Simulation summary

Calculations on Y$_2$TiMnSi$_2$ (No. 115) with DFT-r2SCAN yield an absorption of a small sphere in water (400 to 700 nm) of 15 μm²/μm³ and an absorption of a small sphere in water (700 to 1350 nm) of 5.4 μm²/μm³.

Calculations on Hf$_5$Rh$_4$Cu (No. 123) with DFT-r2SCAN yield an absorption of a small sphere in water (400 to 700 nm) of 23 μm²/μm³ and an absorption of a small sphere in water (700 to 1350 nm) of 5.0 μm²/μm³.

Calculations on Sc$_2$MgCu$_2$Au$_2$Al (No. 115) with DFT-r2SCAN yield an absorption of a small sphere in water (400 to 700 nm) of 25 μm²/μm³ and an absorption of a small sphere in water (700 to 1350 nm) of 5.1 μm²/μm³.

With DFT-r2SCAN, we obtain for Y3SiS2 (P-3m1) an absorption of a small sphere in water (400 to 700 nm) of 21 μm²/μm³ and an absorption of a small sphere in water (700 to 1350 nm) of 13 μm²/μm³.